{"formula": "η-Sn₄Au", "sg": "Ccce", "xc": "r2SCAN", "volume of the conventional unit cell (20 atoms) [Å³]": 508.0}
{"formula": "Zn₄Pd₅Sc", "sg": "P4/mmm", "xc": "r2SCAN", "volume of the conventional unit cell [Å³]": 147.1, "number of atoms in the cell": 10}
{"formula": "Sn₂ZnMg₃O₈", "sg": "R-3m", "xc": "rigid-ion Morse (force field)", "volume of the conventional unit cell (hexagonal axes) [Å³]": 483.3, "number of formula units Z": 3}
{"formula": "PdSrAs", "sg": "I4₁md", "xc": "r2SCAN", "volume of the conventional unit cell [Å³]": 280.8, "number of formula units Z": 4, "volume per atom [Å³]": 23.40}
{"formula": "ZnAuLa₂", "sg": "P4/mmm", "xc": "PBE", "volume of the conventional unit cell [Å³]": 107.5, "number of formula units Z": 1}
{"formula": "NiPt₂Zr", "sg": "P4/mmm", "xc": "LDA", "volume of the conventional unit cell (Z = 1) [Å³]": 58.80}
{"formula": "AlHf₃C", "sg": "Cmcm", "xc": "r2SCAN", "volume of the conventional unit cell (Z = 4) [Å³]": 345.8}
{"formula": "AuAc₄I₅", "sg": "C2/m", "xc": "r²SCAN+rVV10", "volume of the conventional unit cell [Å³]": 847.4, "number of formula units Z": 2}
{"formula": "Hg₃BiS₄Cl", "sg": "P6₃mc", "xc": "r2SCAN", "volume of the conventional unit cell (Z = 2) [Å³]": 467.5, "volume per atom [Å³]": 25.97}
{"formula": "LiCa2Si2", "sg": "P4/mbm", "xc": "r2SCAN", "volume of the conventional unit cell (Z = 2) [Å³]": 237.0, "volume per atom [Å³]": 23.70}
{"formula": "Cd₄SeSTe₂", "sg": "Pm", "xc": "Stillinger-Weber (force field)", "volume of the conventional unit cell [Å³]": 239.4, "number of formula units Z": 1}
{"formula": "Mn₂ScSi₂", "sg": "I4/mmm", "xc": "HISS", "remark": "doubtful", "volume of the conventional unit cell [Å³]": 168.1, "number of formula units Z": 2}
{"formula": "B₄PBiSb₂", "sg": "R3m", "xc": "PBEsol", "volume of the conventional unit cell (hexagonal axes, 24 atoms) [Å³]": 403.0}
{"formula": "NbCaNO₂", "sg": "I4cm", "xc": "r2SCAN", "volume of the conventional unit cell (20 atoms) [Å³]": 248.6}
{"formula": "Nb₆RbS₈", "sg": "P-6", "xc": "r2SCAN", "volume of the conventional unit cell (15 atoms) [Å³]": 279.1}
{"formula": "CuLa₃O₆", "sg": "P2/m", "xc": "r²SCAN+U+rVV10", "volume of the conventional unit cell [Å³]": 147.0, "number of formula units Z": 1, "volume per atom [Å³]": 14.70}